Computed values

We ran r2SCAN on Cu<sub>2</sub>Ge<sub>2</sub>AsP<sub>3</sub> (C2) and found that its 400–700 nm absorption cross section per volume of a sphere in water in the small-particle limit is 13 μm²/μm³ and its 700–1350 nm absorption cross section per volume of a sphere in water in the small-particle limit is 15 μm²/μm³. We ran r²SCAN+U on Fe₄Cu₃NdO₁₂ (Im3̄) (remark: 4f levels left out) and found that its computed band gap is 1.02 eV. We ran r2SCAN on intermetallic BaPdCuSn<sub>2</sub> (I-4m2) and found that its distance between the nearest copper and tin atoms is 2.66 Å, its distance between the nearest palladium and tin atoms is 2.66 Å and its distance between the nearest barium and palladium atoms is 3.62 Å. We ran r2SCAN on La<sub>3</sub>Pd<sub>7</sub>B<sub>2</sub> (lanthanum palladium boride) (R-3m) and found that its number of electrons in occupied 2p states per B atom is 2.4 and its centre of gravity of the occupied B 2p states with respect to the Fermi energy is -4.36 eV. When arsenolite (As4O6) (Fd-3m) is calculated with HSE06, the computed band gap is 5.39 eV. When it is measured, the band gap is 4.0 eV (senarmontite type). When Rb<sub>2</sub>La<sub>2</sub>CeS<sub>6</sub> (rubidium lanthanum cerium sulfide) (C2/m) is calculated with r²SCAN+rVV10, the ΔE<sub>hull</sub> is 54 meV/atom, the cohesive energy of the solid is 5.11 eV/atom and the ρ is 3.67 g cm⁻³. When Li<sub>6</sub>ReO<sub>6</sub> (lithium rhenium oxide) (P-1) is calculated with r2SCAN, the formation enthalpy is -2.07 eV/atom. When ushkovite (MgFe<sub>2</sub>(PO<sub>4</sub>)<sub>2</sub>(OH)<sub>2</sub>·8H<sub>2</sub>O) is calculated with r²SCAN+U shifted to the HSE06 gap, the refractive index n (λ → ∞) is 1.62, the electronic dielectric constant is 2.62, the index of refraction n for 589 nm light is 1.64, the zero-frequency electronic birefringence Δn(0) is 0.053, the birefringence value (Δn) at λ = 589 nm is 0.062 and the ν<sub>d</sub> is 30. When it is measured, the refractive index is 1.637 (ushkovite, at 589 nm, triclinic). When a F substitutional on O (F<sub>O</sub>) in Ge<sub>2</sub>SiO<sub>6</sub> (C2/c) (at (0.1, 0.17, 0.16), Wyckoff 8f, defect E<sub>form</sub> minimized over allowed chemical potentials) is calculated with r²SCAN with HSE06 band edges, the formation energy ΔE<sub>f</sub> with the Fermi level at the center of the bandgap is 0.81 eV. We ran r2SCAN on intermetallic TmMg<sub>2</sub> (P6<sub>3</sub>/mmc) and found that its shortest Mg–Mg bond length is 2.91 Å and its distance between the nearest thulium and magnesium atoms is 3.48 Å. We ran r²SCAN+rVV10 with HSE06 band edges on Br on S's site in BaS3 (P-421m) (site 4e at 0.18 0.68 0.48) and found that its (0/−) thermodynamic transition level above the valence band edge is 1.29 eV and its (0/−) thermodynamic transition level below the conduction band edge is 1.18 eV. When CuHgMnSnSe<sub>4</sub> (I-4) is calculated with r²SCAN+rVV10 shifted to the HSE06 gap, the computed energy difference ΔE (absorption onset minus band gap) is 0.07 eV, the photon energy at which the direct absorption coefficient reaches 10 μm⁻¹ is 0.53 eV, the α at 589 nm (direct transitions only) is 21 per μm and the maximum theoretical PV efficiency for a 0.5-micrometer-thick absorber (direct absorption only) is 11.7 %.